Simulation summary

crystal  space group  case  functional  remark  result
BaP  No. 71  -  r2SCAN  without LO-TO splitting  highest phonon wavenumber at q = 0 (without LO–TO splitting) 424 cm^-1
Ba2Rh2Cu  No. 71  -  r2SCAN  -  NN Rh–Cu separation 2.54 Å; NN Ba–Rh separation 3.21 Å
Pa2PI2  No. 164  -  r2SCAN+rVV10  -  magnetisation μ0M 0.084 T; spin polarization of the density of states at the Fermi level -32 %
LiZnBe3AsTe3  No. 156  -  r2SCAN  -  E_f -0.46 eV atom⁻¹
PbCl2-type BaBrCl  Pnma  -  r2SCAN+rVV10  -  K/μ 2.99; longitudinal speed of sound 2.69 km s⁻¹; transverse sound velocity 1.29 km s⁻¹; average sound velocity 1.45 km s⁻¹; ΘD 136 K; κ_min 0.29 W m⁻¹ K⁻¹
ordered GaTe0.5Se0.5  -  sheet  vdW-DF-cx  -  mean 2D Young's modulus 61.04 N/m
CaNi2Ir3  No. 191  -  r2SCAN  -  average Bader volume per Ca atom 12.4 Å3; average Bader volume per Ni atom 11.8 Å3; average Bader volume per Ir atom 19.4 Å3
CuIn  No. 194  +3% [1-100] uniaxial strain, lateral dimensions fixed  LDA  -  lowest ω_opt(Γ) (< 0 if imaginary) 103.8 cm^-1
GdCu2O4  I41/a  -  r2SCAN  -  mean net atomic charge of Gd from Bader analysis 2.19 e; mean net atomic charge of Cu from Bader analysis 1.19 e; mean net atomic charge of O from Bader analysis -1.14 e
Mg4AuGaSi  P4/mmm  (100) surface  r2SCAN  -  vacuum work function 3.64 eV
MoPt2  Immm  -0.5% uniaxial strain along [100]  MEAM (force field)  -  E_strained − E_unstrained 0.359 meV per atom; uniaxial normal stress (compression negative) -1.513 GPa
Pb(111) on PdSb2(111)  -  -  r2SCAN+rVV10  -  closest atomic contact across the interface 2.78 Å
Zr8NiPtAl2  P422  -  PBEsol  -  E_f -0.43 eV atom⁻¹
NbSi2C3  No. 44  (100) face, slab thickness = 9.4 Å  r2SCAN+SOC  -  DOS within ~0.2 eV of EF 0.288 states/eV per atom
MgTa2O6  Pbcn  Ta on Mg's site  r2SCAN with HSE06 band edges  further charges may be stable  (3+/2+) CTL above the VBM 4.23 eV; (3+/2+) CTL below the CBM 1.53 eV; (2+/+) CTL above the VBM 4.75 eV; (2+/+) CTL below the CBM 1.00 eV
FeIr2Al3  No. 123  -  HISS  -  DOS within ~0.2 eV of EF 0.154 states/eV per atom; max. atomic spin moment ms 0.070 Bohr magnetons
Bi3(TeO6)(BO3)  P63  electrons  r2SCAN + spin-orbit coupling  -  Seebeck coefficient α for a doping density of 1e+18/cm³ at 600 K -597 μV/K; Seebeck coefficient α for a doping density of 1e+19/cm³ at 600 K -400 μV/K; Seebeck coefficient α for a doping density of 1e+20/cm³ at 600 K -207 μV/K; Seebeck coefficient α for a doping density of 1e+21/cm³ at 600 K -50 μV/K
MnFeSe2  P-4m2  -  PBEsol+DMFT  -  maximum long-time d-shell magnetic moment in the paramagnetic phase 2.707 Bohr magnetons; maximum instantaneous local moment of a d shell 3.141 Bohr magnetons
ordered W0.75Mo0.25  No. 223  -  rev-vdW-DF2  doubtful  DOS within ~0.2 eV of EF 0.425 states/eV per atom
Sc2MoMn  No. 99  -  r2SCAN  -  ħω_p 2.74 eV; square root of the mean-square Fermi velocity 2.40 ×10⁵ m/s; electrical resistivity times electron MFP 16.8 ×10⁻¹⁶ Ω m²; minimum plasma frequency 1.71 eV; maximum plasma energy ħω_p 3.14 eV; product of bulk resistivity and mean free path (ρ0λ) along the optimal axis 12.9 ×10⁻¹⁶ Ω m²
KZr2Te6  Amm2  -  r2SCAN+rVV10  -  reflectance at 450 nm 36 %; reflectance at 550 nm 32 %; reflectance at 633 nm 33 %; reflectance at 650 nm 33 %
Sc6ZrIn  P4/mmm  -  r2SCAN  -  orbital-resolved DOS at EF for Sc 3d (eV⁻¹ per Sc atom) 0.82; orbital-resolved DOS at EF for Zr 4d (eV⁻¹ per Zr atom) 1.04; orbital-resolved DOS at EF for In 5s (eV⁻¹ per In atom) 0.008; orbital-resolved DOS at EF for In 5p (eV⁻¹ per In atom) 0.14
Ca5AgAl2  No. 140  -  r2SCAN  -  worst-axis ρ0λ 28.8 ×10⁻¹⁶ Ω m²
Hf2Nb3Ge4  Pnma  -  r2SCAN  metallic, and in good metals electrons carry most of the heat  K/μ 1.80; longitudinal speed of sound 5.47 km s⁻¹; transverse sound velocity 3.09 km s⁻¹; average sound velocity 3.44 km s⁻¹; ΘD 395 K; κ_min 0.97 W m⁻¹ K⁻¹
Ca(001) on TaN(10−10) (tungsten carbide structure)  -  -  r2SCAN+rVV10  -  metal–substrate distance 2.16 Å
SrB5O7F3  No. 36  evaluated at temperature T = 600 K  r2SCAN  -  v_median of heat carriers along the axis of largest κ 2.0 km s⁻¹
Mn2Fe4AlSn5  Immm  -  PBEsol  -  calculated bandgap 0.00 eV
alpha-Al2O3  -  carbon incorporated on the aluminum sublattice  HSE06  -  acceptor ionization energy (0/-) 5.03 eV; (0/-) CTL below the CBM 3.08 eV
NaMnSn2Cl8  No. 10  -  r2SCAN+U+rVV10  -  centre of gravity of the occupied Cl 3p states with respect to the Fermi energy -3.14 eV
NaMnInCl4  P21/m  -  r2SCAN+U+rVV10  -  manganese 3d occupation number per atom 5.2; mean energy of the filled manganese 3d states measured from the valence band edge -3.03 eV; indium 5s occupation number per atom 1.9; mean energy of the filled indium 5s states measured from the valence band edge -1.88 eV; indium 5p occupation number per atom 0.7; chlorine 3p occupation number per atom 5.6
WNi3Cd2  No. 123  -  SevenNet-0 (machine-learned potential)  -  lowest ω_opt(Γ) (< 0 if imaginary) 59.78 cm^-1
NaCrAsO  No. 51  -  r2SCAN  -  ε1 at 633 nm 6.9; ε2 at 633 nm 6.7